formula; symmetry; system; functional; remark; result
niobium tungsten boride NbWB2; Pmc2_1, #26; -; r²SCAN; -; "N(EF) with SOC 0.37 per eV per atom; cohesive energy including spin-orbit coupling 7.20 eV per atom"
antifluorite magnesium germanide; Fm-3m, #225; free carriers (electrons); r2SCAN + SOC; The undoped crystal's own electrons and holes change the coefficient by 10 μV/K or more up to 10¹⁹ per cm³ at 600 K and up to 10¹⁹ at 900 K, and the second set's often at heavier doping and lower temperature too. Those values hang on the gap, and on giving electrons and holes the same relaxation time. r2SCAN usually makes a gap too narrow. HSE06 gives these bands a gap of 0.44 eV; "S (900 K, doping 1e+18 cm⁻³) -60 μV K⁻¹; S (900 K, doping 1e+19 cm⁻³) -186 μV K⁻¹; S (900 K, doping 1e+20 cm⁻³) -204 μV K⁻¹; S (900 K, doping 1e+21 cm⁻³) -92 μV K⁻¹"